Calculated properties

1. TiWC2 (space group #166), (10-14) surface: RPBE H adsorption energy (RPBE) 0.09 eV